Computed values

K3YPu2O9 (space group C2) | r²SCAN+U | mean net atomic charge of K from Bader analysis 0.85 e | mean net atomic charge of Y from Bader analysis 2.24 e | mean net atomic charge of Pu from Bader analysis 2.68 e | mean net atomic charge of O from Bader analysis -1.13 e
rhombohedral Mg4HfNb3N8 (space group R-3m) | r2SCAN meta-GGA | spectral reflectance R(λ) at 450 nm 32 % | spectral reflectance R(λ) at 550 nm 18 % | spectral reflectance R(λ) at 633 nm 9 % | spectral reflectance R(λ) at 650 nm 7 %
orthorhombic CaY5In6 (space group Immm) | r2SCAN meta-GGA (remark: metallic, and in good metals electrons carry most of the heat) | Pugh's ductility index (B/G) 2.32 | speed of longitudinal sound waves 3.87 km/s | transverse acoustic velocity 2.02 km/s | average sound velocity 2.26 km/s | Debye temperature (Θ_D) 226 K | amorphous limit of the lattice thermal conductivity 0.49 W/(m K)
tetragonal SrFeCoP2 (space group I-4m2) | r2SCAN meta-GGA | mean net atomic charge of Sr from Bader analysis 1.42 e | mean net atomic charge of Fe from Bader analysis 0.26 e | mean net atomic charge of Co from Bader analysis 0.07 e | mean net atomic charge of P from Bader analysis -0.87 e
monoclinic V3O4F2 (space group C2/m) | r²SCAN+U | electron effective mass m_e* at 4° to [101] 2.5 m_0 | b-axis electron effective mass 3.2 m_0 | electron effective mass m_e* at 11° to [10−1] 12 m_0
orthorhombic SrThBr6 (space group Pmma), vacant Sr site (VSr) | r²SCAN+rVV10 with HSE06 band edges | ZPL position for electron capture by a center of charge -1 2.44 eV | relaxation energy for electron capture in charge state -1 1.07 eV | average phonon energy for electron capture in charge state -1 17 meV | lower limit on the Huang–Rhys factor for electron capture by a center of charge -1 62.3 | classical ΔE_b for nonradiative electron capture at charge -1 0.43 eV | E_em (radiative e⁻ capture, initial charge -1) 1.36 eV
monoclinic YCo4Ni8 (space group C2/m), neutral Y antisite on the Co site (YCo), relative to the pure elements, supercell of 26 atoms | HSE06 hybrid DFT (remark: doubtful: it includes the strain energy of another functional's geometry) | defect formation energy 3.2 eV
monoclinic Zn3WO6 (space group C2) | r2SCAN meta-GGA | theoretical density 6.84 g cm⁻³ | energy above the convex hull of competing phases 71 meV per atom | crystal binding energy relative to isolated atoms 4.81 eV atom⁻¹
spinel zinc gallate | r²SCANh | calculated energy band gap 4.2 eV
tetragonal La3Mn2PN4 (space group P4/mmm) | r²SCAN with spin-orbit coupling in second variation | orbital moment m_L of the most magnetic atom calculated with r²SCAN -0.010 μB
hexagonal FrPb(CO3)F (space group P-6m2) | r2SCAN meta-GGA | energy separation between the two highest valence bands 0.52 eV
β-zirconium molybdate(001), O termination above O and O | r2SCAN meta-GGA | shift of the outer O atoms toward the vacuum, relative to the slab midplane 0.06 Å
GdNi2B2 (space group I4/mmm), (116) surface | r2SCAN meta-GGA | work function φ 3.4 eV
In2AsP (space group P-4m2), O on P's site, in the growth that favours it most | r²SCAN+rVV10 with HSE06 band edges | defect formation energy of the +1 charge state for E_F at the valence band edge 1.07 eV | defect formation energy of the 0 charge state for E_F at the valence band edge 1.87 eV | defect formation energy of the -1 charge state for E_F at the valence band edge 2.95 eV
Pm-3m Ca3SnO(110) on P41212 SiO2(100) | r²SCAN+rVV10 | d_min (film–substrate) 2.23 Å
rhombohedral Sr3YScO6 (space group R-3c) | HSE06 hybrid DFT | calculated min. direct gap 5.31 eV | calculated fundamental gap including spin–orbit effects 5.24 eV